Computed values

Formula & Symmetry & Theory & Result \\
\hline
cesium silver bismuth chloride double perovskite & Fm$\bar{3}$m & PBE & volume of the unit cell 1314 Å³; number of atoms in the cell 40; volume per atom 32.85 Å³ \\
Ta5W & P-3m1 & BEEF-vdW & cell volume (6 atoms) 107.6 Å³; volume per atom 17.93 Å³ \\
Rb2CdF6 & Fm-3m & LDA & unit-cell volume 549.7 Å³; number of formula units Z 4 \\
Eu$_{2}$BN$_{2}$Br & Pnnm & r2SCAN & unit cell volume (12 atoms) 248.9 Å³ \\
Y$_{3}$HfN$_{4}$ & Cmmm & PET-OMat-S (machine-learned potential) & unit cell volume (Z = 2) 220.0 Å³ \\
ScSbS3 & R3c & PET-OMat-S (machine-learned potential) & volume of the conventional unit cell (hexagonal axes) 727.0 Å³; number of formula units Z 6; volume per atom 24.23 Å³ \\
Mg$_{3}$ZnS$_{3}$Te & R3m & HISS & volume of the unit cell (hexagonal axes) 578.6 Å³; number of formula units Z 3 \\
La4SbTe2Se & P2/m & PBEsol & volume of the unit cell (Z = 1) 252.4 Å³ \\
Cu$_{3}$InI$_{6}$ & P31m & r2SCAN+rVV10 & volume of the unit cell 632.8 Å³; number of atoms in the cell 20 \\
Mg2SbCl & I-42d & r2SCAN+rVV10 & unit-cell volume 469.3 Å³; number of atoms in the cell 16 \\
Sn$_{5}$Pb$_{4}$Si & R3m & PBEsol & unit-cell volume (hexagonal axes) 1068 Å³; number of formula units Z 3 \\
CdHgSeTe & P3m1 & MACE-MPA-0 (machine-learned potential) & cell volume 134.5 Å³; number of formula units Z 1 \\
barium diselenide & C2/c & LDA & cell volume V 368.6 Å³; number of atoms in the cell 12 \\
InTa(PO4)2 & P21/c & r2SCAN & volume of the conventional unit cell (48 atoms) 793.0 Å³; volume per atom 16.52 Å³ \\
TiNb3C2N2 & I4/mmm & PET-MAD-S 1.6 (machine-learned potential) & unit cell volume (16 atoms) 172.7 Å³ \\
TiNbGe & P$\bar{6}$2m & SOGGA & volume of the conventional unit cell (Z = 3) 143.7 Å³ \\